* monoclinic La₄Ru₂Zn₃ [C2/m]: r2SCAN CIELAB lightness L* 77, CIE a* 2, CIELAB yellow-blue coordinate b* -1, chroma C* 2
* Sc4Pd2CuAg [R-3m]: r2SCAN CIELAB lightness L* 68, CIE a* 13, CIELAB yellow-blue coordinate b* 18, chroma C* 23
* rock-salt TmAs: r2SCAN CIELAB lightness L* 67, CIE a* 1, CIELAB yellow-blue coordinate b* 2, chroma C* 2
* monoclinic CaAg₁₁Zn [C2/m]: r2SCAN CIELAB lightness L* 94, CIE a* 0.00, CIELAB yellow-blue coordinate b* 4, chroma C* 4